First-principles data

Nb(110) (Im$\bar{3}$m)/Sb$_{2}$S$_{3}$(100) (Pnma) stack; r2SCAN+rVV10; minimum distance across the interface d$_{min}$: 2.38 Å; interface dipole potential: -0.16 eV
Ir(100) (Fm$\bar{3}$m)/Zn$_{2}$SnO$_{4}$(001) (Imma) [spinel (100)] stack; r2SCAN+rVV10; minimum distance across the interface d$_{min}$: 2.14 Å